Computed values

Task: estimate the DFT (r2SCAN) result for MnFePt6 (Fm-3m).
Answer: unit cell volume (32 atoms) 474.4 Å³

Q: What does rev-vdW-DF2 give for B2 NiAl (Pm-3m, No. 221)?
A: The unit cell volume (2 atoms) is 23.86 Å³.